Simulation summary

formula, theory, remark, result
amorphous Al43Si21Hf18Ta18 oxide, r²SCAN with HSE06's shift, a learned potential made the glass, calculated Tauc band gap 5.157 eV; RI at 633 nm 1.814
Al₀.₅₈Si₀.₄₂O₁.₂₉N₀.₂₈ glass, r²SCAN with HSE06's shift, a learned potential made the glass, calculated Tauc band gap 5.640 eV; RI at 633 nm 1.676
Te₇₄As₂₁Ge₅ glass, r²SCAN with HSE06's shift, "a learned potential made the glass; this method failed a lab check: Tauc gap, between like materials", calculated Tauc band gap 0.603 eV
amorphous Al52La48 oxynitride with 41% N, r²SCAN with HSE06's shift, a learned potential made the glass, calculated Tauc band gap 3.646 eV; RI at 633 nm 2.147
Se₇₇S₁₃P₁₀ glass, r²SCAN with HSE06's shift, "a learned potential made the glass; this method failed a lab check: Tauc gap, between like materials", calculated Tauc band gap 1.623 eV
Si₀.₅₁Al₀.₄₉O₁.₀₉N₀.₄₄ glass, r²SCAN with HSE06's shift, a learned potential made the glass, calculated Tauc band gap 5.442 eV; RI at 633 nm 1.724
HfO₂-Ta₂O₅ glass (molar ratio 95.8:4.2), r²SCAN with HSE06's shift, a learned potential made the glass, calculated Tauc band gap 5.074 eV; RI at 633 nm 2.118
Al₂O₃-HfO₂-La₂O₃ glass (molar ratio 36.4:45:18.6), r²SCAN with HSE06's shift, a learned potential made the glass, calculated Tauc band gap 5.77 eV; RI at 633 nm 1.909
amorphous Al70Ba30 oxide, r²SCAN with HSE06's shift, a learned potential made the glass, calculated Tauc band gap 5.53 eV; RI at 633 nm 1.694
SnO₂-Ga₂O₃-WO₃-ZnO glass (molar ratio 57.8:11.1:21.1:10), r²SCAN with HSE06's shift, a learned potential made the glass, calculated Tauc band gap 3.433 eV; RI at 633 nm 2.021
Lu₂O₃-HfO₂-Al₂O₃ glass (molar ratio 29.2:54:16.8), r²SCAN with HSE06's shift, a learned potential made the glass, calculated Tauc band gap 5.451 eV; RI at 633 nm 1.963
Sb₄₈Te₄₀Ge₁₂ glass, r²SCAN with HSE06's shift, "a learned potential made the glass; this method failed a lab check: Tauc gap, between like materials", calculated Tauc band gap 0.313 eV
amorphous Al45Ge39B16 oxide, r²SCAN with HSE06's shift, a learned potential made the glass, calculated Tauc band gap 4.788 eV; RI at 633 nm 1.678
Nb₂O₅-TiO₂-Bi₂O₃-ZrO₂ glass (molar ratio 60.5:20.2:7.6:11.8), r²SCAN with HSE06's shift, a learned potential made the glass, calculated Tauc band gap 4.202 eV; RI at 633 nm 2.189
amorphous In74Zn20W6 oxide, r²SCAN with HSE06's shift, a learned potential made the glass, calculated Tauc band gap 2.392 eV; RI at 633 nm 2.147
amorphous Al67B17Ge16 oxide, r²SCAN with HSE06's shift, a learned potential made the glass, calculated Tauc band gap 5.127 eV; RI at 633 nm 1.673